Simulation summary

Compound  Space group  Functional  Remark  Net magnetic moment [μB per atom]
wurtsalt ZnZrN₂  -  HSE06 hybrid DFT  -  0.0
Bi2ThO4Cl2  I4/mmm  HSE06 hybrid DFT  -  0.0
Cu3Zn(OH)6Cl2  P-3m1  r2SCAN+U+rVV10  -  0.2
rock-salt YAs  Fm3̄m, cubic  revTPSS  -  0.0
MgHgUI₆  P312, trigonal  r2SCAN+rVV10  -  0.2
Cu₂GeSiHI₃  P3m1, trigonal  HSE06+D3  -  0.0
Sr₃YTi₂O₉  P3̄m1, trigonal  r2SCAN meta-GGA  -  0.1
Ca₂PdRuO₆  C2/m, monoclinic  r2SCAN meta-GGA  -  0.2
RaCuOsO₅  C2/c, monoclinic  r2SCAN+U  -  0.0
HfNb₂Te₆  C2/m, monoclinic  r2SCAN+rVV10  -  0.0
Ba₂AmMoO₆  C2/m, monoclinic  r2SCAN+U  -  0.0
MnFe2Al3  P4/mmm  PBEsol+SOC  -  0.5
double perovskite Sr₂CuTeO₆  -  r2SCAN meta-GGA  the magnetic order is undecided  0.1
Ra₃CaAm₂O₉  P3̄m1, trigonal  r2SCAN meta-GGA  -  0.0
La₄NiSn  P2₁/m, monoclinic  r2SCAN meta-GGA  -  0.0
K₃UF₇  I4₁/a, tetragonal  r2SCAN+U  -  0.2
Rb₃ReO₅  P2₁/c, monoclinic  r2SCAN0  -  0.0
Ru₃Cu₂Ag  P3m1, trigonal  LDA (VWN)  -  0.0
double perovskite Ca₂ScSbO₆  -  r2SCAN+rVV10  -  0.0
Ti₂CoIn  F4̄3m, cubic  DFT (PBEsol)  -  0.5
MnPt₄Ni₅  P4/m, tetragonal  v2-sregTM  -  0.8
Cs₆Ga₁₃Al₄Si₄As₁₃  F4̄3m, cubic  r2SCAN+rVV10  -  0.0
Co₅Ni₂Rh₂  P1̄, triclinic  r2SCAN meta-GGA  -  1.4
YInO₂F₂  P2₁, monoclinic  r2SCAN meta-GGA  -  0.0
LaCd₂  P6/mmm, hexagonal  r2SCAN meta-GGA  the magnetic order is undecided  0.1
Cr3SnN  P-4m2  r2SCAN meta-GGA  -  0.0
Ge₂IrO₆  Pmn2₁, orthorhombic  r2SCAN meta-GGA  -  0.0
Ag₂TeS₃  Cc, monoclinic  r2SCAN meta-GGA  -  0.0
Ra2MgPaO6  Fm-3m  r2SCAN meta-GGA  -  0.1
La₃CoAg  Pnma, orthorhombic  r2SCAN meta-GGA  -  0.0
ZrCo₂Ge₂  I4/mmm, tetragonal  r2SCAN meta-GGA  -  0.0
VS₄At  P1̄, triclinic  r2SCAN+rVV10  -  0.0